Simulation summary

Ca3P3N7 in P2/c, electrons; r2SCAN with spin–orbit coupling; thermoelectric power at 600 K and a carrier density of 1e+18 cm⁻³: -681 uV/K; thermoelectric power at 600 K and a carrier density of 1e+19 cm⁻³: -484 uV/K; thermoelectric power at 600 K and a carrier density of 1e+20 cm⁻³: -293 uV/K; thermoelectric power at 600 K and a carrier density of 1e+21 cm⁻³: -134 uV/K
AgRhF4 in P2_1/c, holes; r2SCAN with spin–orbit coupling (remark: The undoped crystal's own electrons and holes change the coefficient by 10 μV/K or more up to 10¹⁸ per cm³ at 600 K and up to 10¹⁹ at 900 K, and the second set's often at heavier doping and lower temperature too. Those values hang on the gap, and on giving electrons and holes the same relaxation time. r2SCAN usually makes a gap too narrow. HSE06 gives these bands a gap of 2.27 eV); thermoelectric power at 600 K and a carrier density of 1e+18 cm⁻³: 688 uV/K; thermoelectric power at 600 K and a carrier density of 1e+19 cm⁻³: 520 uV/K; thermoelectric power at 600 K and a carrier density of 1e+20 cm⁻³: 324 uV/K; thermoelectric power at 600 K and a carrier density of 1e+21 cm⁻³: 142 uV/K